DFT results

Compound, Symmetry, Method, Result
Ta₄Mn₃Co, Pmmm, DFT (r2SCAN), Vzz(Co) 0.57 ×10²¹ V/m²; asymmetry parameter η of the Co EFG tensor 0.43; magnitude of the Co quadrupole coupling constant 5.84 MHz; highest zero-field quadrupole resonance frequency of the Co nuclei 1.23 MHz
SrCoIrO₆, P312, r2SCAN+U, Vzz(Sr) -4.27 ×10²¹ V/m²; asymmetry parameter η of the Sr EFG tensor 0.39; magnitude of the Sr quadrupole coupling constant 31.5 MHz; highest zero-field quadrupole resonance frequency of the Sr nuclei 5.18 MHz; Vzz(Co) 1.82 ×10²¹ V/m²
Ba₂IrAgC, P4/mmm, DFT (r2SCAN), Vzz(Ba) -25.5 ×10²¹ V/m²; asymmetry parameter η of the Ba EFG tensor 0.11; magnitude of the Ba quadrupole coupling constant 146 MHz; highest zero-field quadrupole resonance frequency of the Ba nuclei 73.0 MHz; Vzz(Ag) -2.21 ×10²¹ V/m²; asymmetry parameter η of the Ag EFG tensor 0.00
KAgMoBr₆, C2/c, r2SCAN+U+rVV10, Vzz(Mo) 2.29 ×10²¹ V/m²; asymmetry parameter η of the Mo EFG tensor 0.04; magnitude of the Mo quadrupole coupling constant 1.22 MHz; highest zero-field quadrupole resonance frequency of the Mo nuclei 0.365 MHz
NiPt₆Al₂, Fmmm, DFT (r2SCAN), Vzz(Ni) -3.31 ×10²¹ V/m²; asymmetry parameter η of the Ni EFG tensor 0.39; magnitude of the Ni quadrupole coupling constant 13.0 MHz; highest zero-field quadrupole resonance frequency of the Ni nuclei 6.65 MHz; Vzz(Al) -1.04 ×10²¹ V/m²; asymmetry parameter η of the Al EFG tensor 0.41
CsAgMn2Cl6, C2/c, r2SCAN+U+rVV10, Vzz(Cs) -2.75 ×10²¹ V/m²; asymmetry parameter η of the Cs EFG tensor 0.83; magnitude of the Cs quadrupole coupling constant 0.228 MHz; highest zero-field quadrupole resonance frequency of the Cs nuclei 0.045 MHz; Vzz(Ag) -6.70 ×10²¹ V/m²; asymmetry parameter η of the Ag EFG tensor 0.35
LaMgNiCd, Cmc2₁, DFT (r2SCAN), Vzz(Cd) -2.80 ×10²¹ V/m²; asymmetry parameter η of the Cd EFG tensor 0.24
HI₂, C2/m, r2SCAN+rVV10, Vzz(H) 3.23 ×10²¹ V/m²; asymmetry parameter η of the H EFG tensor 0.00; magnitude of the H quadrupole coupling constant 0.223 MHz; highest zero-field quadrupole resonance frequency of the H nuclei 0.167 MHz
Mg2ZrPd, Cmcm, DFT (r2SCAN), Vzz(Mg) -1.02 ×10²¹ V/m²; asymmetry parameter η of the Mg EFG tensor 0.19; magnitude of the Mg quadrupole coupling constant 4.89 MHz; highest zero-field quadrupole resonance frequency of the Mg nuclei 1.46 MHz; Vzz(Zr) 7.57 ×10²¹ V/m²; asymmetry parameter η of the Zr EFG tensor 0.73
Tl2MgSn2S6, C2/m, r2SCAN+rVV10, Vzz(Tl) -10.4 ×10²¹ V/m²; asymmetry parameter η of the Tl EFG tensor 0.02; Vzz(Mg) 0.21 ×10²¹ V/m²; asymmetry parameter η of the Mg EFG tensor 0.79; magnitude of the Mg quadrupole coupling constant 1.03 MHz; highest zero-field quadrupole resonance frequency of the Mg nuclei 0.283 MHz
HoGa3, Pm-3m, DFT (r2SCAN), Vzz(Ho) 0.00 ×10²¹ V/m²; Vzz(Ga) 7.43 ×10²¹ V/m²; asymmetry parameter η of the Ga EFG tensor 0.00; magnitude of the Ga quadrupole coupling constant 30.7 MHz; highest zero-field quadrupole resonance frequency of the Ga nuclei 15.4 MHz
SrFeGe3, I4mm, DFT (r2SCAN), Vzz(Sr) 0.91 ×10²¹ V/m²; asymmetry parameter η of the Sr EFG tensor 0.00; magnitude of the Sr quadrupole coupling constant 6.70 MHz; highest zero-field quadrupole resonance frequency of the Sr nuclei 1.12 MHz; Vzz(Fe) -2.65 ×10²¹ V/m²; asymmetry parameter η of the Fe EFG tensor 0.00
WFe3Ir4, C2/m, DFT (r2SCAN), Vzz(W) -2.24 ×10²¹ V/m²
hexagonal La2O2S, P-3m1, DFT (r2SCAN), Vzz(La) -0.081 ×10²¹ V/m²; asymmetry parameter η of the La EFG tensor 0.00; magnitude of the La quadrupole coupling constant 0.405 MHz; highest zero-field quadrupole resonance frequency of the La nuclei 0.087 MHz; Vzz(O) -1.05 ×10²¹ V/m²; asymmetry parameter η of the O EFG tensor 0.00
YMn₂Al₅, I4/mmm, DFT (r2SCAN), Vzz(Y) 2.63 ×10²¹ V/m²; asymmetry parameter η of the Y EFG tensor 0.00; Vzz(Mn) 1.71 ×10²¹ V/m²; asymmetry parameter η of the Mn EFG tensor 0.00; magnitude of the Mn quadrupole coupling constant 13.6 MHz; highest zero-field quadrupole resonance frequency of the Mn nuclei 4.09 MHz
C₁₅H₁₃Cl₄N₃Zn, Imm2, r2SCAN+rVV10, Vzz(Zn) -1.43 ×10²¹ V/m²; asymmetry parameter η of the Zn EFG tensor 0.25; magnitude of the Zn quadrupole coupling constant 4.23 MHz; highest zero-field quadrupole resonance frequency of the Zn nuclei 1.25 MHz